Calculated properties

C3H3N3S3 in P-1, triclinic, at 1 gigapascals by r2SCAN+D3(BJ) => calculated energy gap 2.11 eV
Pt2IrGe in Fmmm, orthorhombic by optB88-vdW (remark: doubtful: it includes the strain energy of another functional's geometry) => formation enthalpy -0.10 eV atom⁻¹
Mo2FeB2 in P4/mbm, tetragonal by r2SCAN meta-GGA (remark: without LO-TO splitting) => ω_max(Γ) 745 cm^-1
BaNi(SeO3)2 in C2/c, monoclinic by r2SCAN+U => minimum selenium–oxygen bond distance d_min 1.68 Å, minimum nickel–oxygen bond distance d_min 1.98 Å, minimum barium–oxygen bond distance d_min 2.73 Å
Mg4P6N12Te in I-43m, cubic by r2SCAN meta-GGA => root-mean-square displacement of Mg along one axis at 0 K 0.052 Å, root-mean-square displacement of P along one axis at 0 K 0.037 Å, root-mean-square displacement of N along one axis at 0 K 0.051 Å, root-mean-square displacement of Te along one axis at 0 K 0.039 Å
AuAs in Cmcm, orthorhombic by BEEF-vdW => density of states N(E) averaged over approximately E_F ± 0.2 eV 0.411 states/eV per atom, avg. Fermi velocity v_F 6.030 10⁵ m/s
InCrSbO6 in P42nm, tetragonal by r2SCAN+U and HSE06 => largest ω_LO among the polar modes 785 cm^-1
A15 V3Ga by r2SCAN meta-GGA (remark: In frozen waves, with the same functional and other k-points, the mode nearest to the one at 209 cm⁻¹ lies at 198, so that frequency is doubtful) => wavenumber shift per unit pressure of the highest-lying mode 2.0 cm-1/GPa, mode Grüneisen parameter γ(ω_max) 0.97, minimum of −∂ln ω_i/∂ln V over modes with ω_i ≥ 50 cm-1 0.72, bulk modulus of elasticity 136 GPa
ZrTa2C2 in Immm, orthorhombic by r2SCAN meta-GGA => reflectivity at 450 nm 48 %, reflectivity at 550 nm 46 %, reflectivity at 633 nm 46 %, reflectivity at 650 nm 46 %
Sr2TlN in Cmcm, orthorhombic by r2SCAN+rVV10 => strontium 4d density of states at the Fermi energy per eV per strontium atom 0.20, thallium 6s density of states at the Fermi energy per eV per thallium atom 0.025, thallium 6p density of states at the Fermi energy per eV per thallium atom 0.87, nitrogen 2p density of states at the Fermi energy per eV per nitrogen atom 0.22
Rh by r2SCAN meta-GGA => bulk elastic modulus 283 GPa; vs measured: bulk modulus 271 GPa (fcc)
In4AsP3 in Amm2, orthorhombic, vacant phosphorus site (VP), Wyckoff position 4d (0, 0.25, 0.62) by HSE06 hybrid DFT => (+/3+) CTL above the VBM 0.08 eV, (+/3+) CTL below the CBM 1.02 eV, (-/+) CTL above the VBM 0.92 eV, (-/+) CTL below the CBM 0.18 eV
Ba3Y4O9 in R-3, rhombohedral, at the lattice parameters of Ba3In4O9 by r2SCAN meta-GGA => lowest zone-centre optic mode frequency (negative when imaginary) -163.1 cm^-1, mean clamped-ion dielectric constant 4.022, mean long-wavelength refractive index 2.006, birefringence Δn (n_e − n_o) 0.022
CsBiTeO6 in P312, trigonal by r2SCAN meta-GGA => average Bader charge of Cs 0.93 e, average Bader charge of Bi 2.60 e, average Bader charge of Te 3.35 e, average Bader charge of O -1.15 e
TiPd2Au3 in P21/m, monoclinic by r2SCAN meta-GGA => plasma energy ħω_p 2.91 eV, rms electron group velocity at E_F 3.38 ×10⁵ m/s, ρ·λ 21.8 ×10⁻¹⁶ Ω m², lowest plasma frequency ω_p 2.46 eV, ħω_p (max) 3.36 eV, ρ_0λ along the best axis 14.9 ×10⁻¹⁶ Ω m²
Ca3Ir(CN)3 in P63/m, hexagonal by r2SCAN + SOC (remark: The undoped crystal's own electrons and holes change the coefficient by 10 μV/K or more up to 10¹⁸ per cm³ at 600 K and up to 10¹⁹ at 900 K, and the second set's often at heavier doping and lower temperature too. Those values, of which some even have their sign reversed, hang on the gap, and on giving electrons and holes the same relaxation time. r2SCAN usually makes a gap too narrow. HSE06 gives these bands a gap of 1.43 eV) => electrical conductivity per relaxation time σ/τ of the undoped material at 600 K 0.0015 ×10¹⁸ per Ω m s, electrical conductivity per relaxation time σ/τ of the undoped material at 900 K 0.052 ×10¹⁸ per Ω m s
VSe5 in Cmcm, orthorhombic by r2SCAN+rVV10 => shortest interlayer contact 3.92 Å
TeSe2 in C2, monoclinic, evaluated at temperature T = 300 K by r2SCAN+rVV10 => size of cubic forces relative to harmonic forces in per cent for classical thermal motion 20, percentage share of four-phonon interactions in the scattering of heat-conducting phonons 9, wave-like tunneling share of κ_L in percent 2
CsHgTe in Immm, orthorhombic by r2SCAN+rVV10 => magnetization M 0.00 μB/atom
NiSnSe4 in Imma, orthorhombic by HSE06 hybrid DFT => calculated energy gap 0.18 eV
DyZnIn in P63/mmc, hexagonal by r2SCAN meta-GGA => shear modulus 51.0 GPa, Young's modulus 124 GPa, transverse contraction ratio 0.22, crystallographic density D_x 8.49 g/cm^3, modulus of hydrostatic compression 70.1 GPa, universal anisotropy factor A_U 0.37
bilayer with MgCl2 on top of WSe2 by r2SCAN+rVV10 with HSE06 band edges => conduction band discontinuity ΔE_c (positive if higher in MgCl2) 1.74 eV
NpH2Br in R-3m by r2SCAN+rVV10 => electron density-of-states effective mass 10 mₑ, effective density of states for electrons at T = 300 K 7.9e+20 cm⁻³, energy offset of the next same-spin conduction band 0.33 eV, hole effective mass 7.3 mₑ, m*_DOS,h 10 mₑ, N_v at 300 K 8.3e+20 cm⁻³
V3Ru4Ge in R-3m, rhombohedral by r2SCAN meta-GGA => plasma energy ħω_p 3.06 eV, rms electron group velocity at E_F 2.54 ×10⁵ m/s, ρ·λ 14.4 ×10⁻¹⁶ Ω m², lowest plasma frequency ω_p 2.15 eV, ħω_p (max) 3.42 eV, ρ_0λ along the best axis 12.0 ×10⁻¹⁶ Ω m²